With SevenNet-l3i5 (machine-learned potential), we obtain for ilmenite nickel titanate a unit cell volume (hexagonal axes) of 311.6 Å³, a number of formula units Z of 6 and a volume per atom of 10.39 Å³.